Simulation summary

Mg3ZnO2S2 (C2, #5) was studied in SevenNet-l3i5+D3(BJ) (machine-learned potential), where its unit cell volume equals 256.6 Å³ and its number of atoms in the cell equals 16.

Ag2TiS3 (P31m) was studied in r²SCAN+rVV10, where its unit cell volume (Z = 2) equals 235.2 Å³ and its volume per atom equals 19.60 Å³.